Computed values

* ordered Mg₀.₁₂₅Cd₀.₈₇₅O (P3m1), Li at the Mg position (LiMg): HSE06 hybrid DFT (remark: further charges may be stable) transition level ε(+/-) measured from the VBM 0.35 eV, transition level ε(+/-) measured down from the CBM 1.11 eV
* K₂Mg₂AsP (P4mm), As vacancy (VAs): HSE06 hybrid DFT transition level ε(2+/+) measured from the VBM 0.47 eV, transition level ε(2+/+) measured down from the CBM 1.80 eV, transition level ε(+/0) measured from the VBM 2.09 eV, transition level ε(+/0) measured down from the CBM 0.17 eV
* AlN (P4₂/mnm), interstitial N (Nᵢ): r2SCAN with HSE06 band edges transition level ε(2+/+) measured from the VBM 0.37 eV, transition level ε(2+/+) measured down from the CBM 4.84 eV, transition level ε(+/0) measured from the VBM 1.68 eV, transition level ε(+/0) measured down from the CBM 3.53 eV, transition level ε(0/-) measured from the VBM 2.30 eV, transition level ε(0/-) measured down from the CBM 2.90 eV
* Bi₂Al₄O₉ (Pbam), interstitial Bi (Biᵢ): HSE06 hybrid DFT (remark: further charges may be stable) transition level ε(3+/2+) measured from the VBM 2.40 eV, transition level ε(3+/2+) measured down from the CBM 1.69 eV, transition level ε(2+/+) measured from the VBM 2.69 eV, transition level ε(2+/+) measured down from the CBM 1.41 eV